{"compound": "In4AlP3Sb2", "space_group": "Cm", "method": "SevenNet-0 (machine-learned potential)", "unit cell volume [Å³]": 574.5, "number of atoms in the cell": 20}
{"compound": "YCuSi (yttrium copper silicide)", "space_group": "P6₃/mmc", "method": "HSE06", "unit cell volume [Å³]": 111.9, "number of formula units Z": 2}
{"compound": "Ca₂OPo", "space_group": "P4/nmm", "method": "PET-MAD-S 1.6 (machine-learned potential)", "unit cell volume (Z = 2) [Å³]": 189.8}
{"compound": "Ga₃AlSb₂As₂", "space_group": "Pm", "method": "PET-OMat-S (machine-learned potential)", "unit cell volume [Å³]": 214.4, "number of formula units Z": 1}
{"compound": "B₄C₃", "space_group": "R3̄m", "method": "r2SCAN+D3(BJ)", "unit cell volume (hexagonal axes) [Å³]": 132.6, "number of atoms in the cell": 21}
{"compound": "Zn3GaO4", "space_group": "I-42m", "method": "r2SCAN", "unit cell volume [Å³]": 194.7, "number of atoms in the cell": 16, "volume per atom [Å³]": 12.17}
{"compound": "Cu₂WO₄ (copper tungsten oxide)", "space_group": "C2/c", "method": "r2SCAN+U+rVV10", "unit cell volume [Å³]": 339.6, "number of formula units Z": 4}
{"compound": "Pd₂SbAs", "space_group": "P6̄m2", "method": "PBEsol", "unit cell volume [Å³]": 74.68, "number of atoms in the cell": 4, "volume per atom [Å³]": 18.67}
{"compound": "YSI", "space_group": "Pmmn", "method": "rVV10", "unit cell volume [Å³]": 203.9, "number of atoms in the cell": 6}
{"compound": "FeTi2O5", "space_group": "Cmcm", "method": "r2SCAN", "unit cell volume [Å³]": 366.4, "number of atoms in the cell": 32}
{"compound": "Ag₆Al₅InO₁₂ (silver aluminum indium oxide)", "space_group": "P3̄1m", "method": "MACE-MPA-0 (machine-learned potential)", "unit cell volume (24 atoms) [Å³]": 290.0, "volume per atom [Å³]": 12.08}
{"compound": "B2 OsAl", "method": "r2SCAN+rVV10", "unit cell volume [Å³]": 26.76, "number of formula units Z": 1, "volume per atom [Å³]": 13.38}
{"compound": "Mn₈AlSi₇N₁₆", "space_group": "P4̄", "method": "r2SCAN", "unit cell volume [Å³]": 339.2, "number of formula units Z": 1, "volume per atom [Å³]": 10.60}
{"compound": "rock-salt rubidium bromide", "space_group": "Fm3̄m", "method": "r2SCAN+rVV10, at 300 K with vibrations", "unit cell volume (8 atoms) [Å³]": 330.3}
{"compound": "Ba₃Ti₂SnO₉ (barium titanium tin oxide)", "space_group": "P4/mmm", "method": "MACE-MPA-0 (machine-learned potential)", "unit cell volume (Z = 1) [Å³]": 203.9}
{"compound": "Bi4V2O11", "space_group": "P21/c", "method": "r2SCAN+U", "unit cell volume [Å³]": 491.6, "number of formula units Z": 2}